- ordered Al0.5In0.25Ga0.25As0.25Sb0.75 (Amm2): PET-MAD-S 1.6 (machine-learned potential) (remark: without LO-TO splitting) highest Γ-point phonon frequency 324 1/cm
- MgRhCuSn (F-43m): rev-vdW-DF2 (remark: without LO-TO splitting) highest Γ-point phonon frequency 259 1/cm
- YTeBr (Pmmn), -1% biaxial strain in the (001) plane: r2SCAN+D3(BJ) (remark: without LO-TO splitting) highest Γ-point phonon frequency 202 1/cm
- MgNiO2 (I4_1/amd): MACE-MPA-0 (machine-learned potential) (remark: not the ground state; without LO-TO splitting) highest Γ-point phonon frequency 420 1/cm
- MoSbBi (I4/mmm): r2SCAN+D3(BJ) (remark: without LO-TO splitting) highest Γ-point phonon frequency 251 1/cm
- Cr2VMoO6 (R3): r2SCAN+U (remark: without LO-TO splitting) highest Γ-point phonon frequency 665 1/cm
- Pb2SnZnSe4 (Pm): DFT (PBEsol) (remark: without LO-TO splitting) highest Γ-point phonon frequency 206 1/cm
- HfGeSe3 (Pnma): r2SCAN+rVV10 (remark: without LO-TO splitting) highest Γ-point phonon frequency 240 1/cm
- ScKTe2 (P-42_1m): DFT-LDA (remark: without LO-TO splitting) highest Γ-point phonon frequency 276 1/cm
- HfSe3 (P2_1/m), -1.5% biaxial strain in the (001) plane, other dimensions held: r2SCAN+D3(BJ) (remark: without LO-TO splitting) highest Γ-point phonon frequency 288 1/cm; vs measured: unstrained HfSe3 (P21/m): highest zone-centre phonon = 296 cm⁻¹ (Ag diatomic Se-Se stretch, Raman)
- La2MgO4 (Cmce): r2SCAN meta-GGA (remark: without LO-TO splitting) highest Γ-point phonon frequency 674 1/cm
- β-ZrSi (Cmcm), +3% biaxial strain in the (010) plane: MACE-MPA-0 (machine-learned potential) (remark: without LO-TO splitting) highest Γ-point phonon frequency 320 1/cm
- NiFeGaO4 (Imma): r2SCAN+U (remark: without LO-TO splitting) highest Γ-point phonon frequency 715 1/cm
- ilmenite NaBiO3: r2SCANh (remark: without LO-TO splitting) highest Γ-point phonon frequency 590 1/cm
- Ca2BiMnO6 (C2/m): r2SCAN+U (remark: has imaginary modes; without LO-TO splitting) highest Γ-point phonon frequency 647 1/cm
- La6IrO12 (R-3), +2.4% uniaxial strain along [0001]: DFT (PBEsol) (remark: without LO-TO splitting) highest Γ-point phonon frequency 645 1/cm